{"compound": "GeSnTe2", "space_group": "R3m", "system": "indium dopant on a tin site", "method": "DD-RSH-CAM", "ε(-1/0) − Ev [eV]": 0.00, "Ec − ε(-1/0) [eV]": 0.19}
{"compound": "Zr2WO4(PO4)2", "space_group": "Pbcn", "experiment": "Young's modulus 74 GPa (ceramic, about 97% dense, sintered with MgO additive), Poisson's ratio 0.25 (ceramic, sintered with MgO additive, about 97% dense), bulk modulus 61.3 GPa (298 K)", "method": "r2SCAN", "elastic shear modulus [GPa]": 36.7, "Young's modulus [GPa]": 93.1, "lateral contraction ratio ν": 0.27, "mass density [g cm⁻³]": 3.83, "incompressibility K [GPa]": 63.0, "elastic anisotropy index Aᵁ": 0.46}
{"compound": "Nb(110) on BeO(10−10) (wurtzite structure)", "method": "r2SCAN+rVV10 with HSE06 band edges", "n-type barrier height [eV]": 4.75}
{"compound": "Al2CuRh", "space_group": "Fm-3m", "method": "r2SCAN", "elastic shear modulus [GPa]": 61, "Young's modulus [GPa]": 163}